Simulation summary

1. monoclinic Ba4SiTeI2 (P2/m, #10): r2SCAN+rVV10 Ba 5p PDOS per atom integrated over occupied states 6.0, EF-referenced center of mass of the occupied Ba 5p partial DOS -14.20 eV, Si 3p PDOS per atom integrated over occupied states 4.5, EF-referenced center of mass of the occupied Si 3p partial DOS -0.48 eV, Te 5s PDOS per atom integrated over occupied states 1.9, EF-referenced center of mass of the occupied Te 5s partial DOS -11.28 eV